{"compound": "SrAg2S2", "space_group": "I4/mmm", "method": "r²SCAN", "cell volume (10 atoms) [Å³]": 214.3}